DFT results

## diamond cubic Si
r2SCAN results
volume of the conventional unit cell (8 atoms): 161.8 Å³

## AsIn₃P₂ (No. 164)
GFN1-xTB (tight binding) results
volume of the conventional unit cell (6 atoms): 118.6 Å³

## MgRhCuSn (F-43m)
PET-OMat-S (machine-learned potential) results
volume of the conventional unit cell: 257.8 Å³
number of atoms in the cell: 16

## BeMgP₄Si₂ (No. 82)
r2SCAN results
volume of the conventional unit cell (Z = 2): 299.5 Å³

## LuNbO₄ (No. 115)
r2SCAN results
volume of the conventional unit cell: 67.29 Å³
number of formula units Z: 1

## GeIr₂O₅ (No. 63)
r2SCAN results
volume of the conventional unit cell: 391.0 Å³
number of atoms in the cell: 32

## YHf3Ir2 (Pmc21)
r2SCAN results
volume of the conventional unit cell (Z = 2): 250.7 Å³

## NSnY₂ (No. 194)
PBEsol results
volume of the conventional unit cell: 161.5 Å³
number of atoms in the cell: 8